CoAsO₂Cl (P2₁/m) | r2SCAN+U | largest spin moment within a sphere 2.63 μB
MgFeGeO4 (Imma) | HSE | sizes of the largest moments within atomic spheres (Fe) 3.48 μB
MgCo₂Mn₂O₈ (Imm2) | r2SCAN+U | gap slope with pressure 8.4 meV/GPa | calculated gap slope with log volume -1.35 eV | calculated least direct gap slope with log volume -2.66 eV | log moment slope with log volume 0.86 | hydrostatic bulk modulus 160 GPa
thortveitite-type Sc₂Ge₂O₇, conduction-band electrons | HSE06 with spin–orbit coupling | highest power factor over relaxation time (300 K) 6.6 ×10¹⁰ W/(m K² s) | highest power factor over relaxation time (600 K) 20 ×10¹⁰ W/(m K² s) | highest power factor over relaxation time (900 K) 33 ×10¹⁰ W/(m K² s)
HfZrTiNi₂Pd₂As₄ (Pm) | HSE | calculated band gap with spin-orbit coupling 0.00 eV
HfZrO₄ (Cmmm), O monovacancy (V_O), site 4j at 0 0.19 0.5 | r2SCAN with HSE06 band edges (remark: further charges may be stable) | zero phonon line (hole capture at charge +1) 3.46 eV | mean phonon energy (hole capture at charge +1) 52 meV | emission peak if radiative (hole capture at charge +1) 2.42 eV
tetragonal Ta₅Si₃ | r²SCAN | mean Bader charge (Ta) 0.78 e | mean Bader charge (Si) -1.29 e
Li₃PSe₄ (P-43m) | r2SCAN+rVV10 | elastic constant (C11) 22.9 GPa | elastic constant (C12) 3.3 GPa | elastic constant (C44) 2.4 GPa
ScHf4N5 (R-3m), dilute Co solute | r²SCAN | change of volume by one atom of Co -2.4 Å³
SrPdZn (Pnma) | r²SCAN | elastic constant (C44) 35.2 GPa | elastic constant (C55) 26.0 GPa | elastic constant (C66) 22.4 GPa
SrScCu₂ (P4/mmm) | r²SCAN | width of hyperbolic range 0.00 eV | mean interband ε2 from 800 to 2500 nm 24
Sr₃TiVO₇ (I4mm), Ti–V exchange defect, charge: 0 | r2SCAN+U | energy to exchange two nearby atoms -0.21 eV
Pb₂Ni₂O₇ (Fd-3m) | r²SCAN | largest atomic moment 0.91 μB | magnetisation 0.19 T | size of the spin polarisation at Fermi level 85 % | lead of parallel spins over the best other order 23 meV per magnetic atom
AgCd₂AlS₄ (I-42m), conduction-band electrons | HSE06 with spin–orbit coupling | Seebeck coefficient at 600 K (doping 1e+18 per cm³) -386 μV/K | Seebeck coefficient at 600 K (doping 1e+19 per cm³) -198 μV/K | Seebeck coefficient at 600 K (doping 1e+20 per cm³) -64 μV/K
Sc₂Ni₃In₅ (Cmc2₁) | r²SCAN | states at the Fermi level per eV per atom of its element (Sc 3d) 0.79 | states at the Fermi level per eV per atom of its element (Ni 3d) 0.43 | states at the Fermi level per eV per atom of its element (In 5s) 0.050 | states at the Fermi level per eV per atom of its element (In 5p) 0.32
Pd₂Pt₉Sb (P4/mmm) | r²SCAN | colour CIELAB (L*) 85 | colour CIELAB (a*) 1 | colour CIELAB (b*) 3 | colour CIELAB (C*) 4